DFT results

DFT-r2SCAN predicts that monoclinic Ca4InGe (C2/c) has an electric field gradient Vzz at In of -9.47 ×10²¹ V/m², an asymmetry parameter η of the In EFG tensor of 0.99, an In NQCC (absolute value) of 177 MHz, a highest nuclear quadrupole resonance frequency of indium of 27.0 MHz, an electric field gradient Vzz at Ge of 16.6 ×10²¹ V/m² and an asymmetry parameter η of the Ge EFG tensor of 0.13. r2SCAN+rVV10 predicts that triclinic C8H12Br2O (P-1) has an electric field gradient Vzz at O of -18.0 ×10²¹ V/m², an asymmetry parameter η of the O EFG tensor of 0.97, an O NQCC (absolute value) of 11.1 MHz and a highest nuclear quadrupole resonance frequency of oxygen of 2.96 MHz. r2SCAN+U gives rhombohedral Ca3ZnMnO6 (R-3c) an electric field gradient Vzz at O of 4.79 ×10²¹ V/m², an asymmetry parameter η of the O EFG tensor of 0.84, an O NQCC (absolute value) of 2.97 MHz and a highest nuclear quadrupole resonance frequency of oxygen of 0.806 MHz. r2SCAN+rVV10 predicts that monoclinic KBeSbSe3 (P2_1/m) has an electric field gradient Vzz at K of -0.90 ×10²¹ V/m², an asymmetry parameter η of the K EFG tensor of 0.25, a K NQCC (absolute value) of 1.31 MHz, a highest nuclear quadrupole resonance frequency of potassium of 0.662 MHz, an electric field gradient Vzz at Be of -0.13 ×10²¹ V/m² and an asymmetry parameter η of the Be EFG tensor of 0.06.